BaIrO5 [P-1], neutral Ir vacancy, Ir-rich by r2SCAN → formation energy before relaxation 12.41 eV, net moment change 0.8 μ_B
Cs2Ca3Br8 [C2/m, monoclinic] by HSE06 → calculated band-gap energy 5.68 eV
La2NiGe3 [Fmmm] by r2SCAN → ε2 at 0.5 eV excluding the intraband (Drude) term 26, ε2 at 0.75 eV excluding the intraband (Drude) term 18, ε2 at 1 eV excluding the intraband (Drude) term 18, ε2 at 1.25 eV excluding the intraband (Drude) term 22, ε2 at 1.5 eV excluding the intraband (Drude) term 28, ε2 at 2 eV excluding the intraband (Drude) term 19
Tb2Ni2Al [Immm] by r2SCAN → Eliashberg coupling constant λ 0.38, relative contribution of the three lowest phonon branches to λ 31 %, superconducting Tc without 4f moments 0.16 K, anisotropic superconducting Tc neglecting 4f magnetic moments 0.19 K, superconducting transition temperature from the McMillan equation without 4f moments 0.19 K, superconducting Tc^AD with 4f magnetism ignored 0.19 K
CaMg2 [I4/mmm, tetragonal] by r2SCAN → colour parameter L* 91, CIELAB red-green coordinate a* 0.00, b* value 1, chroma (C*ab) 1
RhPtBi2 [P-3m1, trigonal] by r2SCAN → density of states at the Fermi level 0.51 per eV per atom
K2LiMnBr5 [Cmc2_1, orthorhombic] by r2SCAN+U+rVV10 → VB1–VB2 splitting in the spin channel of the VBM 0.00 eV
Cu3GaCr8Se16 [R3m, rhombohedral] by r2SCAN → main component Vzz of the EFG tensor at Ga 0.08 ×10²¹ V/m², gallium electric field gradient (EFG) asymmetry parameter 0.00, absolute value of the nuclear quadrupole coupling constant of gallium 0.317 MHz, position of the highest-frequency peak in the gallium NQR spectrum 0.158 MHz
Bi2MgCoO6 [P21/c] by r2SCAN+U → logarithmic volume derivative of the magnetic moment 6.55, B 141 GPa
La5Si2Bi [I4/mcm, tetragonal] by r2SCAN → occupation n_6s per Bi atom 1.6, EF-referenced center of mass of the occupied Bi 6s partial DOS -10.97 eV, occupation n_6p per Bi atom 3.6, EF-referenced center of mass of the occupied Bi 6p partial DOS -2.59 eV
InVCl4 [C2/c, monoclinic] by r2SCAN+U+rVV10 shifted to the HSE06 gap → index of refraction at 28° to the a-axis for a wavelength of 589 nm 1.88, principal refractive index at 589 nm (axis inclined 54° to c) 2.19, refractive index for 589 nm light polarised parallel to the b-axis 2.27
Cr2SeSCl2 [Pmm2, orthorhombic] by r2SCAN+rVV10 shifted to the HSE06 gap → photon energy at which the direct absorption coefficient reaches 10 μm⁻¹ 1.63 eV, direct contribution to the absorption coefficient at 589 nm 20 per μm, η_max of an ideal 0.5 μm thick solar cell (direct transitions only) 29.7 %
Sb2F3 [R3, rhombohedral] by HSE06 → calculated band-gap energy 2.94 eV
ThVO4Br [C2/m, monoclinic] by HSE06 → calculated band-gap energy 2.88 eV
Fe3Pt4Cu [P4/mmm, tetragonal] by r2SCAN → largest site-resolved magnetic moment 3.45 μ_B, Js 1.19 T, magnitude of the spin polarization at the Fermi level 48 %, lowest energy among non-FM spin configurations, referenced to FM 9 meV per magnetic atom
V4C2P [Cmcm, orthorhombic] by r2SCAN → B0 252 GPa
Ca2AuIn3 [Cm, monoclinic] by PBEsol → minimum optical phonon frequency ω_min at the Γ point (imaginary modes negative) 56.80 cm⁻¹, EPC constant λ 0.302, electronic mean free path ℓ at 300 K 9.880 nm
Ga2Al2PAs3 [P3m1, trigonal] by GFN1-xTB (tight binding) → volume 22.6 Å^3/atom
AcAlF6 [R-3m] by HSE06 → calculated minimum vertical gap between the valence and conduction bands 9.85 eV, calculated band-gap energy (incl. SOC) 9.86 eV, calculated minimum direct band gap with spin-orbit coupling 9.86 eV
Si9O4N7 [P21], (10-2) surface by r2SCAN (remark: may be polar) → surface energy σ 2.50 J/m²
Ca2Zn3In [Cm, monoclinic] by r2SCAN (remark: metallic, and in good metals electrons carry most of the heat) → B/G 1.63, longitudinal speed of sound 4.29 km/s, vt 2.49 km/s, Debye sound velocity vD 2.77 km/s, Debye characteristic temperature 293 K, glass limit of κ_lat 0.65 W/mK
Sc3IrRhPb [P4mm, tetragonal] by BEEF-vdW → electronic DOS in a window of about ±0.4 eV centered on the Fermi energy 0.592 states/eV per atom
LuNiSi3 [Cmmm, orthorhombic] by r2SCAN → net spin moment 0.00 μB per atom
WMoPd4 [P4/mmm] by r2SCAN → minimum molybdenum–palladium bond distance d_min 2.74 Å, minimum tungsten–palladium bond distance d_min 2.74 Å